r2SCAN gives orthorhombic YCo5P3 (space group Pnma) a G of 117 GPa, a Young's modulus of elasticity of 294 GPa, a Poisson ratio of 0.25, a theoretical density of 7.29 g/cc, an inverse volume compressibility of 197 GPa and an elastic anisotropy index Aᵁ of 0.05. HSE06+SOC predicts that half-Heusler LiZnAs (space group F-43m) has a S_undoped(900 K) of -215 μV K⁻¹. r2SCAN gives the Vac_N⁰ defect (next to 3 Sc and 3 Ti) in rhombohedral Sc3Ti5N8 (space group R-3m) (32-atom supercell) a DOS near EF (about ±0.4 eV) of 0.362 states/eV per atom. HSE06 gives tetragonal NaI3O8 (space group P-4) a theoretical minimum direct band gap of 4.72 eV. r2SCAN gives CdAl4P4Se (space group R3m) a max. phonon frequency of 481 1/cm, a frequency of the uppermost LO branch as q → 0 of 480 1/cm, an average phonon frequency ⟨ω⟩ of 268 1/cm, a Debye temperature from the first moment of the phonon density of states of 514 K and a vibrational zero-point energy of 49.8 meV atom⁻¹. PBEsol gives RbSiH2 (space group C2) a B0 of 10 GPa. HSE06 predicts that the P_Si-Vac_Si complex in tetragonal HfSiO4 (space group I4_1/amd) (remark: P_Si–v_Si(-3) may not be converged; P_Si–v_Si can rearrange into a lower defect; v_Si(-4) may not be converged; v_Si can rearrange into a lower defect) has a binding energy Eb (Fermi energy at mid-gap, positive means attraction) of 0.94 eV. r²SCAN with HSE06 band edges predicts that the F_O defect in orthorhombic SrSnO3 (space group Cmcm) (4c site at fractional coordinates (0, 0.93, 0.25), growth optimized for forming this defect) (remark: further charges may be stable) has a formation energy with the Fermi level at midgap of -0.19 eV.